Calculated properties

crystal; space group; method; result
Sr3Sn5; Cmcm; r²SCAN; "conventional cell volume 1017 Å³; number of atoms in the cell 32; volume per atom 31.78 Å³"
monoclinic InAsS3; C2/m; r²SCAN+D3(BJ); "cell volume 451.0 Å³; number of atoms in the cell 20"
hexagonal Y3Hf3CoTe2; P-62m; r²SCAN; unit cell volume (9 atoms) 213.7 Å³
hexagonal TaNbS2Se2; P-6m2; PBE+D3(BJ); "conventional cell volume 120.1 Å³; number of formula units Z 1"